Calculated properties

Within r²SCAN+rVV10, Ni2PtSn4 [C2/m] is found to have an area-averaged γ of the equilibrium crystal shape (ECS) of 1.28 J/m^2, a Wulff area fraction of the main facet family of 25 %, a particle flatness (Wulff model) of 1.049, an elongation of the Wulff shape of 1.02, a sphericity of the Wulff shape of 0.96 and a formation energy of a 5-nanometer particle of -0.150 eV/atom. Within r2SCAN meta-GGA, hexagonal Sc11Hg4B20 [No. 187] is found to have an area-averaged γ of the equilibrium crystal shape (ECS) of 0.80 J/m^2, a Wulff area fraction of the main facet family of 75 %, a particle flatness (Wulff model) of 6.16, an elongation of the Wulff shape of 1, a sphericity of the Wulff shape of 0.57 and a formation energy of a 5-nanometer particle of -0.663 eV/atom.